DFT results

B1 ErAs(100) on tetragonal AlInP2(001) [zincblende (100)] | r2SCAN+rVV10 with HSE06 band edges (remark: this method failed a lab check: a barrier's change between two metals on one substrate; 4f levels left out) | electron barrier 1.53 eV | hole barrier 0.66 eV
CrSi/c-BN(110) stack | r2SCAN with HSE06 band edges (remark: this method failed its lab check) | electron barrier 2.62 eV | hole barrier 3.16 eV
Hf(0001)/ZrO2(110) (polar orthorhombic hafnia type) interface | r2SCAN+rVV10 with HSE06 band edges | electron barrier 1.14 eV
Pd2Si/InAs(001) stack | r2SCAN with HSE06 band edges (remark: this method failed a lab check: a barrier's change between two contacts on one III–V crystal; this method failed a lab check: a barrier's change between two nitrides or other such compounds on Si or Ge) | electron barrier -0.40 eV | hole barrier 0.65 eV
Bi/In2AsP(001) stack | r2SCAN with HSE06 band edges (remark: this method failed a lab check: a barrier's change between two contacts on one III–V crystal; this method failed a lab check: a barrier's change between two nitrides or other such compounds on Si or Ge) | electron barrier 0.178 eV | hole barrier 0.573 eV
B2 NdHg(100) on β-ThCl4(001) | r2SCAN+rVV10 with HSE06 band edges (remark: this method failed a lab check: a barrier's change between two metals on one substrate; 4f levels left out) | electron barrier 0.42 eV | hole barrier 4.66 eV
LaIr2/AlP(001) stack | r2SCAN with HSE06 band edges (remark: this method failed its lab check) | electron barrier 0.56 eV | hole barrier 1.69 eV
hexagonal NiAs(10-10) on brownmillerite Ca2Al2O5(010) | r2SCAN+rVV10 with HSE06 band edges (remark: this method failed a lab check: a barrier's change between two metals on one substrate) | electron barrier 2.15 eV | hole barrier 3.14 eV
R3m NiS(10-11) on Fd-3m MgAl2O4(111) | r2SCAN+rVV10 with HSE06 band edges (remark: this method failed a lab check: a barrier's change between two metals on one substrate) | electron barrier 4.73 eV | hole barrier 2.54 eV
I4/mmm Mn2Au(001) on Cmc21 Ca3Ti2O7(100) | r2SCAN+rVV10 with HSE06 band edges (remark: this method failed a lab check: a barrier's change between two metals on one substrate) | electron barrier 0.27 eV | hole barrier 3.76 eV
Im-3m Cr(110) on P42/nmc HfO2(100) | r2SCAN+rVV10 with HSE06 band edges (remark: this method failed a lab check: a barrier's change between two metals on one substrate) | electron barrier 1.11 eV | hole barrier 5.19 eV
P-6m2 TaN(11-20) on P21/c BaO2H2(001) | r2SCAN+rVV10 with HSE06 band edges (remark: this method failed a lab check: a barrier's change between two metals on one substrate) | electron barrier 1.04 eV | hole barrier 5.44 eV
PdCu/Si(111) stack | r2SCAN with HSE06 band edges (remark: this method failed its lab check) | electron barrier 0.56 eV | hole barrier 0.56 eV
Sm/CdTe(110) stack | r2SCAN with HSE06 band edges (remark: this method failed a lab check: a barrier's change between two contacts on one III–V crystal; this method failed a lab check: a barrier's change between two nitrides or other such compounds on Si or Ge; 4f levels left out) | electron barrier -0.144 eV | hole barrier 1.39 eV
hexagonal V2AlC(0001) on brownmillerite Ca2Al2O5(010) | r2SCAN+rVV10 with HSE06 band edges (remark: this method failed a lab check: a barrier's change between two metals on one substrate) | electron barrier 1.48 eV | hole barrier 3.80 eV
4H-SiC/a-Ca0.8Ti0.2O1.2 interface | r2SCAN with hybrid band edges (remark: a learned potential made the glass; this method failed a lab check: barrier for electrons) | electron barrier -0.492 eV
3C-Ag(100) on cubic AgCl(100) | r2SCAN+rVV10 with HSE06 band edges (remark: this method failed a lab check: a barrier's change between two metals on one substrate) | electron barrier 0.851 eV | hole barrier 1.51 eV [measured: Ag on AgCl: Schottky barrier for electrons 1.1 eV (single crystal, evaporated Ag contact, photoelectric threshold and Fowler analysis, internal photoemission)]
NbPtSi on Ge(001) | r2SCAN with HSE06 band edges (remark: this method failed its lab check) | electron barrier 0.57 eV | hole barrier 0.09 eV
ScGa3/GaN(000-1) stack | r2SCAN with HSE06 band edges (remark: this method failed its lab check) | electron barrier 1.08 eV | hole barrier 2.07 eV
amorphous La0.9Hf0.1O0.94N0.4 on 4H-SiC | r2SCAN with hybrid band edges (remark: a learned potential made the glass; this method failed a lab check: barrier for electrons) | electron barrier -0.216 eV
cubic ZrN(100) on monoclinic Cu2SiSe3(010) | r2SCAN+rVV10 with HSE06 band edges (remark: this method failed a lab check: a barrier's change between two metals on one substrate) | electron barrier 0.80 eV | hole barrier 0.61 eV
monoclinic Co2Al9(101) on cubic Rb2Te(111) | r2SCAN+rVV10 with HSE06 band edges (remark: this method failed a lab check: a barrier's change between two metals on one substrate) | electron barrier 0.33 eV | hole barrier 2.19 eV
orthorhombic ZrSi(001) on monoclinic HgCdO2(100) | r2SCAN+rVV10 with HSE06 band edges (remark: this method failed a lab check: a barrier's change between two metals on one substrate) | electron barrier -0.13 eV | hole barrier 1.98 eV
single-layer HfSe2 supported on Sb(0001) | r2SCAN+rVV10 with HSE06 band edges (remark: this method failed a lab check: a barrier's change between two contacts, against spectra) | electron barrier 0.209 eV | hole barrier 0.927 eV